crystal  space group  theory  zero-frequency electronic refractive index  optical dielectric constant  refractive index n (λ = 589 nm)  Δn (long-wavelength limit)  birefringence value (Δn) at λ = 589 nm  photon energy at which the direct absorption coefficient reaches 1 μm⁻¹ [eV]
orthorhombic Bi1 Cr2 O8 Y1  F222  r²SCAN+U shifted to the HSE06 gap  2.47  6.12  2.36  0.543  0.104  1.70